Simulation summary

| formula | theory | remark | Young's modulus [GPa] | mean bond length [Å] | formation energy [eV/atom] | pressure [GPa] |
|---|---|---|---|---|---|---|
| SiC0.316 glass (mass density 2.428 g cm⁻³) | r2SCAN+rVV10 | a learned potential made the glass | 147.782 | 2.168 | 0.258 | -5.152 |